DFT results

[HSE06+D3] CsBrF6 [R-3]: net moment per formula unit = 0.00 μB
[r2SCAN+rVV10] BaP2 [C2221]: net moment per formula unit = 0.00 μB
[DFT (LDA)] YCo2P2 (yttrium cobalt phosphide) [No. 139] (remark: other calculations of this phase find no net moment): net moment per formula unit = 1.01 μB
[r2SCAN+U] CdMnO3 (cadmium manganese oxide) [No. 62] (remark: the magnetic order is undecided): net moment per formula unit = 3.0 μB
[rev-vdW-DF2] Rb2CdF4 (rubidium cadmium fluoride) [No. 139]: net moment per formula unit = 0.00 μB
[DFT-r2SCAN] YNb3C3 (yttrium niobium carbide) [No. 123]: net moment per formula unit = 0.00 μB
[DFT-r2SCAN] Ag3Al [P63/mmc]: net moment per formula unit = 0.00 μB
[DFT-HSE06] WVO4 (tungsten vanadium oxide) [No. 31] (remark: doubtful: the k-mesh, or the interpolation on it, may be too coarse; another spin order may be lower): net moment per formula unit = 2.09 μB
[DFT-r2SCAN] Zr4NiIr [I422]: net moment per formula unit = 0.00 μB
[vdW-DF-cx] Na2PtSe2 [Cmc21]: net moment per formula unit = 0.00 μB
[r2SCAN+rVV10] intermetallic ScOs2 [No. 227]: net moment per formula unit = 0.00 μB
[r2SCAN+U] SrWF6 (strontium tungsten fluoride) [No. 2]: net moment per formula unit = 0.00 μB
[DFT-HSE06] RbNaGe2O5 [No. 4]: net moment per formula unit = 0.00 μB
[TPSS] intermetallic RhCo [No. 166] (remark: another spin order may be lower): net moment per formula unit = 2.30 μB
[PBE+D3(BJ)] AlVSe4 (aluminum vanadium selenide) [No. 10]: net moment per formula unit = 0.38 μB
[DFT-r2SCAN] LaRuSi2 (lanthanum ruthenium silicide) [No. 11]: net moment per formula unit = 0.00 μB
[r2SCAN+rVV10] CdSb2S3Br2 [No. 164]: net moment per formula unit = 0.00 μB
[DFT-r2SCAN] TiV5C4 (titanium vanadium carbide) [No. 12] (remark: the magnetic order is undecided): net moment per formula unit = 0.39 μB
[DFT-r2SCAN] CoAsTe [No. 198]: net moment per formula unit = 0.00 μB
[DFT-PBEsol] intermetallic TiAuCu2 [No. 123] (remark: another spin order may be lower): net moment per formula unit = 0.50 μB
[DFT-PBE] CaMoF5 (calcium molybdenum fluoride) [No. 15]: net moment per formula unit = 0.00 μB
[PBE+U] Na4CrFe3O8 [P-1] (remark: another spin order may be lower): net moment per formula unit = 2.00 μB
[r2SCAN+U] MgNiPtO4 (magnesium nickel platinum oxide) [No. 74]: net moment per formula unit = 0.00 μB
[r2SCAN+U] FeNbO4 (iron niobium oxide) [No. 12]: net moment per formula unit = 0.00 μB
[PBE+U] intermetallic GdFeAl [No. 38] (remark: another spin order may be lower): net moment per formula unit = 6.56 μB
[DFT-HSE06] Ni7Ge (nickel germanide) [No. 187]: net moment per formula unit = 5.20 μB
[DFT-r2SCAN] V12Zn3Ga [Pmmm]: net moment per formula unit = 0.00 μB
[DFT-r2SCAN] intermetallic Ti2FeNiBi2 [No. 122]: net moment per formula unit = 0.00 μB
[r2SCAN+U] K2FeF4 [I4/mmm]: net moment per formula unit = 0.00 μB
[r2SCAN+rVV10] Rb2PdCl6 (rubidium palladium chloride) [No. 164]: net moment per formula unit = 0.00 μB
[r2SCAN+U+rVV10] TlMnNpCl6 (thallium manganese neptunium chloride) [No. 163]: net moment per formula unit = 1.00 μB
[r2SCAN+rVV10] half-Heusler ScPtSb: net moment per formula unit = 0.00 μB